Computed values

Calculations on SrGa2P2 (P21/c, #14) with hybrid DFT (HSE06) yield a computed bandgap energy of 1.71 eV.